Computed values

Hf2Se3 [P21/m]
functional: r2SCAN
states at the Fermi level per eV per atom of its element (Hf 5d): 0.23
states at the Fermi level per eV per atom of its element (Se 4p): 0.024

Sn₄CuCa [Cmcm, #63]
functional: r2SCAN
states at the Fermi level per eV per atom of its element (Ca 3d): 0.30
states at the Fermi level per eV per atom of its element (Cu 3d): 0.11
states at the Fermi level per eV per atom of its element (Sn 5s): 0.088
states at the Fermi level per eV per atom of its element (Sn 5p): 0.43

Zn₄PtY [Cmcm, #63]
functional: r2SCAN
states at the Fermi level per eV per atom of its element (Y 4d): 1.05
states at the Fermi level per eV per atom of its element (Pt 5d): 0.18
states at the Fermi level per eV per atom of its element (Zn 3d): 0.009

Nb3V [Cmcm]
functional: r2SCAN
states at the Fermi level per eV per atom of its element (Nb 4d): 0.89
states at the Fermi level per eV per atom of its element (V 3d): 1.07

PtIr₂Ti₃ [Cmmm, #65]
functional: r2SCAN
states at the Fermi level per eV per atom of its element (Ti 3d): 1.10
states at the Fermi level per eV per atom of its element (Ir 5d): 0.31
states at the Fermi level per eV per atom of its element (Pt 5d): 0.22

NiAu2Sn4 [R-3m]
functional: r2SCAN
states at the Fermi level per eV per atom of its element (Ni 3d): 0.68
states at the Fermi level per eV per atom of its element (Au 5d): 0.13
states at the Fermi level per eV per atom of its element (Sn 5s): 0.11
states at the Fermi level per eV per atom of its element (Sn 5p): 0.38

MoNb₄S₁₀ [R3m, #160]
functional: r2SCAN+rVV10
states at the Fermi level per eV per atom of its element (Nb 4d): 1.21
states at the Fermi level per eV per atom of its element (Mo 4d): 0.11
states at the Fermi level per eV per atom of its element (S 3p): 0.13

SnAu₁₀Ca [Pmmm, #47]
functional: r2SCAN
states at the Fermi level per eV per atom of its element (Ca 3d): 0.24
states at the Fermi level per eV per atom of its element (Au 5d): 0.11
states at the Fermi level per eV per atom of its element (Sn 5s): 0.060
states at the Fermi level per eV per atom of its element (Sn 5p): 1.23

SnY₅S₄ [I4/m, #87]
functional: r2SCAN
states at the Fermi level per eV per atom of its element (Y 4d): 0.57
states at the Fermi level per eV per atom of its element (Sn 5s): 0.006
states at the Fermi level per eV per atom of its element (Sn 5p): 0.20
states at the Fermi level per eV per atom of its element (S 3p): 0.063

Au₃Pt₂La [Imm2, #44]
functional: r2SCAN
states at the Fermi level per eV per atom of its element (La 5d): 0.11
states at the Fermi level per eV per atom of its element (La 4f): 0.032
states at the Fermi level per eV per atom of its element (Pt 5d): 0.18
states at the Fermi level per eV per atom of its element (Au 5d): 0.044

Sc5Ga6Al [Immm]
functional: r2SCAN
states at the Fermi level per eV per atom of its element (Sc 3d): 0.70
states at the Fermi level per eV per atom of its element (Ga 4s): 0.031
states at the Fermi level per eV per atom of its element (Ga 4p): 0.24
states at the Fermi level per eV per atom of its element (Al 3p): 0.18

BiGaY₄ [C2/c, #15]
functional: r2SCAN
states at the Fermi level per eV per atom of its element (Y 4d): 0.82
states at the Fermi level per eV per atom of its element (Ga 4s): 0.013
states at the Fermi level per eV per atom of its element (Ga 4p): 0.19
states at the Fermi level per eV per atom of its element (Bi 6s): 0.011
states at the Fermi level per eV per atom of its element (Bi 6p): 0.11

CuPt₉Hf₂ [P4/mmm, #123]
functional: r2SCAN
states at the Fermi level per eV per atom of its element (Hf 5d): 0.29
states at the Fermi level per eV per atom of its element (Pt 5d): 0.73
states at the Fermi level per eV per atom of its element (Cu 3d): 0.49

Os₄Tm₅Ge₁₀ [P4/mbm, #127]
functional: r2SCAN
states at the Fermi level per eV per atom of its element (Tm 5d): 0.40
states at the Fermi level per eV per atom of its element (Os 5d): 0.84
states at the Fermi level per eV per atom of its element (Ge 4s): 0.039
states at the Fermi level per eV per atom of its element (Ge 4p): 0.29

ZnAuPdZr [F4̄3m, #216]
functional: r2SCAN
states at the Fermi level per eV per atom of its element (Zr 4d): 1.29
states at the Fermi level per eV per atom of its element (Pd 4d): 0.30
states at the Fermi level per eV per atom of its element (Au 5d): 0.14
states at the Fermi level per eV per atom of its element (Zn 3d): 0.007

Chevrel-phase Mo₆PrS₈
functional: r2SCAN
states at the Fermi level per eV per atom of its element (Pr 5d): 0.16
states at the Fermi level per eV per atom of its element (Mo 4d): 0.69
states at the Fermi level per eV per atom of its element (S 3p): 0.19

Au₅Pt₅Ca₂ [Pmmm, #47]
functional: r2SCAN
states at the Fermi level per eV per atom of its element (Ca 3d): 0.077
states at the Fermi level per eV per atom of its element (Pt 5d): 0.55
states at the Fermi level per eV per atom of its element (Au 5d): 0.11

Al₄Ni [C2/c, #15]
functional: r2SCAN
states at the Fermi level per eV per atom of its element (Ni 3d): 0.32
states at the Fermi level per eV per atom of its element (Al 3p): 0.20

Ir₃ZrLa₂Ge₄ [P4̄m2, #115]
functional: r2SCAN
states at the Fermi level per eV per atom of its element (La 5d): 0.51
states at the Fermi level per eV per atom of its element (La 4f): 0.11
states at the Fermi level per eV per atom of its element (Zr 4d): 0.74
states at the Fermi level per eV per atom of its element (Ir 5d): 0.61
states at the Fermi level per eV per atom of its element (Ge 4s): 0.045
states at the Fermi level per eV per atom of its element (Ge 4p): 0.36

Sc3PTe [P21/m]
functional: r2SCAN
states at the Fermi level per eV per atom of its element (Sc 3d): 0.77
states at the Fermi level per eV per atom of its element (P 3p): 0.043
states at the Fermi level per eV per atom of its element (Te 5s): 0.005
states at the Fermi level per eV per atom of its element (Te 5p): 0.048

Ba4BiAs2 [I-42d]
functional: r2SCAN+rVV10
states at the Fermi level per eV per atom of its element (Ba 5d): 0.36
states at the Fermi level per eV per atom of its element (Bi 6s): 0.009
states at the Fermi level per eV per atom of its element (Bi 6p): 2.49
states at the Fermi level per eV per atom of its element (As 4s): 0.010
states at the Fermi level per eV per atom of its element (As 4p): 1.66

Ce₂BaRb₃S₆ [C2/m, #12]
functional: r2SCAN+rVV10
states at the Fermi level per eV per atom of its element (Ba 5d): 0.014
states at the Fermi level per eV per atom of its element (Ce 5d): 0.003
states at the Fermi level per eV per atom of its element (Ce 4f): 5.41
states at the Fermi level per eV per atom of its element (S 3p): 0.006

Ir₄TaY₂Ge₃ [P4̄m2, #115]
functional: r2SCAN
states at the Fermi level per eV per atom of its element (Y 4d): 0.65
states at the Fermi level per eV per atom of its element (Ta 5d): 1.07
states at the Fermi level per eV per atom of its element (Ir 5d): 0.36
states at the Fermi level per eV per atom of its element (Ge 4s): 0.044
states at the Fermi level per eV per atom of its element (Ge 4p): 0.31

LaZrS3 [Cmcm]
functional: r2SCAN
states at the Fermi level per eV per atom of its element (La 5d): 0.20
states at the Fermi level per eV per atom of its element (La 4f): 0.12
states at the Fermi level per eV per atom of its element (Zr 4d): 0.93
states at the Fermi level per eV per atom of its element (S 3p): 0.046

Ir₈Ca₄P₇ [P2₁/m, #11]
functional: r2SCAN
states at the Fermi level per eV per atom of its element (Ca 3d): 0.31
states at the Fermi level per eV per atom of its element (Ir 5d): 0.43
states at the Fermi level per eV per atom of its element (P 3p): 0.27

HfZr3Al8 [R3m]
functional: r2SCAN
states at the Fermi level per eV per atom of its element (Hf 5d): 0.46
states at the Fermi level per eV per atom of its element (Zr 4d): 0.53
states at the Fermi level per eV per atom of its element (Al 3p): 0.023

HfTa3C2 [P-3m1]
functional: r2SCAN
states at the Fermi level per eV per atom of its element (Hf 5d): 0.42
states at the Fermi level per eV per atom of its element (Ta 5d): 0.45
states at the Fermi level per eV per atom of its element (C 2p): 0.10

YCuAsO [P4/nmm]
functional: r2SCAN
states at the Fermi level per eV per atom of its element (Y 4d): 0.12
states at the Fermi level per eV per atom of its element (Cu 3d): 0.41
states at the Fermi level per eV per atom of its element (As 4s): 0.026
states at the Fermi level per eV per atom of its element (As 4p): 1.07
states at the Fermi level per eV per atom of its element (O 2p): 0.061

Sn₄Rh₄Mg₃ [Immm, #71]
functional: r2SCAN
states at the Fermi level per eV per atom of its element (Rh 4d): 0.59
states at the Fermi level per eV per atom of its element (Sn 5s): 0.076
states at the Fermi level per eV per atom of its element (Sn 5p): 0.45

AlCo₅Ta₂B₂ [P4/mbm, #127]
functional: r2SCAN
states at the Fermi level per eV per atom of its element (Ta 5d): 0.76
states at the Fermi level per eV per atom of its element (Co 3d): 0.47
states at the Fermi level per eV per atom of its element (Al 3p): 0.12
states at the Fermi level per eV per atom of its element (B 2p): 0.19

Y₅PbTe₄ [I4/m, #87]
functional: r2SCAN+rVV10
states at the Fermi level per eV per atom of its element (Pb 6s): 0.007
states at the Fermi level per eV per atom of its element (Pb 6p): 0.15
states at the Fermi level per eV per atom of its element (Y 4d): 0.71
states at the Fermi level per eV per atom of its element (Te 5s): 0.006
states at the Fermi level per eV per atom of its element (Te 5p): 0.071

In₂ZnAg [Amm2, #38]
functional: r2SCAN
states at the Fermi level per eV per atom of its element (Ag 4d): 0.044
states at the Fermi level per eV per atom of its element (Zn 3d): 0.007
states at the Fermi level per eV per atom of its element (In 5s): 0.11
states at the Fermi level per eV per atom of its element (In 5p): 0.36